{"formula": "Ga2Te2S", "sg": "Cc", "case": "temperature: 300", "xc": "PBEsol", "PBEsol phonon thermal conductivity in the c direction at room temperature from the Boltzmann transport equation [W/m-K]": 4.01}